First-principles data

At the r2SCAN+rVV10 level, CuInSe2(101) [I-42d] deposited on ZnSnAs2(101) [I-42d], coincidence cell 2 shows a W_sep of 0.73 J m⁻², a shortest interfacial contact distance of 2.47 Å and an interfacial dipole step Δ_dip of 0.20 eV.
At the r2SCAN level, rhombohedral AuIrSe2 (R-3m, rhombohedral) shows a mean atomic volume of 22.3 Å³/atom.
At the r2SCAN+U level, tetragonal LiV2O2F2 (I41md, tetragonal) shows a maximum altermagnetic spin splitting of 0.15 eV, an average altermagnetic spin splitting of 0.024 eV and an energy of the lowest non-altermagnetic order relative to the lowest altermagnetic order of 1.4 meV per magnetic atom.
According to r2SCAN, cubic YTiAl4 (F-43m, cubic) has a site-projected magnetic moment of Y of 0.04 Bohr magnetons, a site-projected magnetic moment of Ti of 1.03 Bohr magnetons and a site-projected magnetic moment of Al of -0.05 Bohr magnetons.
At the r2SCAN+DMFT at 600 K with a fixed double counting, paramagnetic level, LiMnGe (F-43m) (double counting: fixed, bands: r2scan, kelvin: 600) shows a DMFT gap in the paramagnetic phase of 0.0 eV, a maximum persistent local magnetic moment along one axis in the paramagnetic state (DMFT) of 3.50 Bohr magnetons and a maximum instantaneous local moment along a single axis (DMFT) of 3.68 Bohr magnetons.
According to r2SCAN, monoclinic Sr2Pd3O8 (C2/m, monoclinic) has an electron Fröhlich coupling constant of 1.91, an electron polaron binding energy E_p of 99 meV, an electron polaron mass of 3.2 m_e, a Fröhlich polaron coupling constant for holes of 2.58, a polaron binding energy for holes of 137 meV and a m* (hole polaron) of 7.9 m_e.
At the r2SCAN+rVV10 and r2SCAN level, orthorhombic Rb2S3 (Cmc21, orthorhombic) shows an electron Fröhlich coupling constant of 2.78, an electron polaron binding energy E_p of 55 meV, an electron polaron mass of 1.3 m_e, a Fröhlich polaron coupling constant for holes of 5.70 and an average LO phonon energy of 19 meV.
At the HSE06+SOC level, hole carriers in monoclinic SrV2O6 (C2/c, monoclinic) (remark: The holes are so heavy that they may hop rather than move in bands, which the calculation assumes) shows a thermoelectric power (TEP) at 900 K with doping of 1e+18 per cubic centimetre of 887 μV/K, a thermoelectric power (TEP) at 900 K with doping of 1e+19 per cubic centimetre of 689 μV/K, a thermoelectric power (TEP) at 900 K with doping of 1e+20 per cubic centimetre of 490 μV/K and a thermoelectric power (TEP) at 900 K with doping of 1e+21 per cubic centimetre of 293 μV/K.
According to r2SCAN, cubic Na2Mg2P3O9N (P213, cubic) (at a temperature of 300 K) has a third- to second-order force ratio F_3/F_2 in percent at classical thermal displacements of 13, a four-phonon share of heat-carrying phonon scattering in per cent of 15 and a coherence contribution to lattice thermal conductivity in percent of 26.
According to r2SCAN+U, trigonal LiCaVF6 (P312, trigonal) has an average Bader charge of Li of 0.92 e, an average Bader charge of Ca of 1.72 e, an average Bader charge of V of 2.12 e and an average Bader charge of F of -0.79 e.
According to r2SCAN+rVV10, rhombohedral Sr3Bi2Se6 (R-3m, rhombohedral) (at a temperature of 300 K) has a phonon frequency below which 50% of the heat is carried for a grain size of 100 nm of 52 cm^-1 and a phonon frequency below which 90% of the heat is carried for a grain size of 100 nm of 131 cm^-1.
According to HSE06, tetragonal Ag2BeGeS4 (I-4, tetragonal) has a mean atomic volume of 19.9 Å³/atom.